Calculations on K2VO6P (#14) with DFT (r2SCAN) yield a dimensionless Fröhlich coupling strength for electrons of 29.0 and a mean polar LO phonon energy of 34 meV.